formula & symmetry & functional & remark & magnetic moment [μB per formula unit] \\
\hline
LiNd2OsO6 & P21/c & DFT-r2SCAN & 4f moments left out & 0.00 \\